Within r2SCAN, a N4SiTa3(210) slab (Pm-3m) (outermost layer TaSiN2, subsurface Ta2N2 and, on the other side, outermost layer Ta2N2, subsurface TaSiN2) is found to have an average isotropic surface stress (positive = tensile) of 5.9 N/m.